Crystal & Space group & Method & Remark & Result & measured \\
\hline
Sr₅Ge₃H & I4/mcm, no. 140 & r²SCAN & - & maximum local magnetic moment 0.10 μ_B; magnetisation μ0M 0.04 T; Fermi-level spin polarization magnitude 62 %; energy advantage of parallel spin alignment over the best alternative arrangement 7 meV per magnetic atom & - \\
sodium platinum oxide NaPt₃O₆ & Cmmm, no. 65 & r²SCAN & the magnetic order is undecided & maximum local magnetic moment 0.19 μ_B; magnetisation μ0M 0.06 T; Fermi-level spin polarization magnitude 51 %; energy advantage of parallel spin alignment over the best alternative arrangement 0.0 meV per magnetic atom & - \\
Hf14ZrMoO32 & P1 & r²SCAN & the magnetic order is undecided & maximum local magnetic moment 1.08 μ_B; magnetisation μ0M 0.04 T; energy advantage of parallel spin alignment over the best alternative arrangement 0.0 meV per magnetic atom & - \\
USnTe4 & Cmc21 & r²SCAN+rVV10 & - & maximum local magnetic moment 2.12 μ_B & - \\
barium iron tantalum oxide Ba₃Fe₂Ta₆O₂₁ & C2/c, no. 15 & r²SCAN+U & - & maximum local magnetic moment 3.94 μ_B; magnetisation μ0M 0.00 T; energy advantage of parallel spin alignment over the best alternative arrangement -4 meV per magnetic atom & - \\
CaCu5-type YFe₅ & - & r²SCAN & - & maximum local magnetic moment 2.77 μ_B; magnetisation μ0M 1.58 T; Fermi-level spin polarization magnitude 65 %; energy advantage of parallel spin alignment over the best alternative arrangement 163 meV per magnetic atom & - \\
iron ruthenium oxide FeRuO₄ & P2₁/c, no. 14 & r²SCAN & - & maximum local magnetic moment 3.61 μ_B; magnetisation μ0M 0.00 T; energy advantage of parallel spin alignment over the best alternative arrangement -36 meV per magnetic atom & - \\
Mn₂Pd₃ intermetallic & I4/mmm, no. 139 & r²SCAN & - & maximum local magnetic moment 4.09 μ_B; magnetisation μ0M 0.00 T; Fermi-level spin polarization magnitude 0.00 %; energy advantage of parallel spin alignment over the best alternative arrangement -149 meV per magnetic atom & Mn2Pd3 (phase not stated): ordered moment 4.3 μB (for Mn, neutron diffraction) \\
copper cobalt indium selenide CuCoIn₂Se₅ & P1, no. 1 & r²SCAN+rVV10 & the magnetic order is undecided & maximum local magnetic moment 1.01 μ_B; magnetisation μ0M 0.01 T; Fermi-level spin polarization magnitude 4 %; energy advantage of parallel spin alignment over the best alternative arrangement 0.0 meV per magnetic atom & - \\
manganese technetium oxide MnTc₃O₈ & C2/m, no. 12 & r²SCAN & the magnetic order is undecided & maximum local magnetic moment 2.50 μ_B; magnetisation μ0M 0.05 T; Fermi-level spin polarization magnitude 14 % & - \\
TiRu3B2 & Cm & r²SCAN & - & maximum local magnetic moment 1.26 μ_B; magnetisation μ0M 0.06 T; Fermi-level spin polarization magnitude 17 %; energy advantage of parallel spin alignment over the best alternative arrangement 4 meV per magnetic atom & - \\
Sm₅NiBi₂ intermetallic & I4/mcm, no. 140 & r²SCAN & 4f moments left out; the magnetic order is undecided & maximum local magnetic moment 0.25 μ_B; magnetisation μ0M 0.06 T; Fermi-level spin polarization magnitude 14 % & - \\